Simulation summary

crystal  method  remark  result
KNbO3/K0.5Na0.5NbO3 on KNbO3(001)  a dielectric-dependent hybrid + SOC  -  valence band offset E_v(first layer) − E_v(second layer) -0.032 eV; calculated band gap E_g of the first layer 2.889 eV; calculated band gap E_g of the second layer 2.953 eV
InAs–Hg0.375Zn0.125Cd0.5Se0.5625Te0.4375 heterointerface, pseudomorphic on GaSb(110)  HSE06 + SOC  -  valence band offset E_v(first layer) − E_v(second layer) 0.0306 eV; calculated band gap E_g of the first layer 0.253 eV; calculated band gap E_g of the second layer 0.579 eV
KTa0.25Nb0.75O3–BaTiO3 heterointerface, pseudomorphic on KNbO3(001)  a dielectric-dependent hybrid + SOC  -  valence band offset E_v(first layer) − E_v(second layer) -0.186 eV; calculated band gap E_g of the first layer 3.02 eV; calculated band gap E_g of the second layer 3.18 eV
β-Al0.5In0.25Ga1.25O3–β-AlIn0.25Ga0.75O3 heterointerface, pseudomorphic on β-Al0.5In0.25Ga1.25O3(001)  a dielectric-dependent hybrid + SOC  this method failed a lab check: barrier for holes  valence band offset E_v(first layer) − E_v(second layer) 0.205 eV